DFT results

| crystal | symmetry | method | result |
|---|---|---|---|
| W<sub>2</sub>IrB<sub>6</sub> | Cmcm | r2SCAN meta-GGA | unit-cell volume 337.0 Å³; number of formula units Z 4; volume per atom 9.360 Å³ |
| ScInAl<sub>2</sub>O<sub>6</sub> | P-3m1 | DFT (PBEsol) | unit-cell volume 106.4 Å³; number of formula units Z 1 |